Simulation summary

We ran r²SCAN on monoclinic Pd$_{8}$P$_{2}$Te in C2/m and found that its plasma frequency is 3.40 eV, its rms Fermi velocity is 4.16 ×10⁵ m/s, its resistivity times mean free path is 19.5 ×10⁻¹⁶ Ω m², its lowest plasma frequency is 3.00 eV, its highest plasma frequency is 3.74 eV and its resistivity times mean free path along best axis is 15.6 ×10⁻¹⁶ Ω m².
When tetragonal In$_{14}$SnBi in P4/mmm is calculated with r²SCAN, the plasma frequency is 7.44 eV, the rms Fermi velocity is 11.3 ×10⁵ m/s, the resistivity times mean free path is 10.8 ×10⁻¹⁶ Ω m², the lowest plasma frequency is 7.14 eV, the highest plasma frequency is 7.58 eV and the resistivity times mean free path along best axis is 10.2 ×10⁻¹⁶ Ω m².
We ran r²SCAN on DyCu2In in Fm-3m and found that its plasma frequency is 5.09 eV, its rms Fermi velocity is 7.34 ×10⁵ m/s and its resistivity times mean free path is 14.6 ×10⁻¹⁶ Ω m².
When BiSc8S4 in I4/m is calculated with r²SCAN, the plasma frequency is 1.48 eV, the rms Fermi velocity is 1.94 ×10⁵ m/s, the resistivity times mean free path is 50.4 ×10⁻¹⁶ Ω m², the lowest plasma frequency is 1.47 eV, the highest plasma frequency is 1.48 eV and the resistivity times mean free path along best axis is 42.3 ×10⁻¹⁶ Ω m².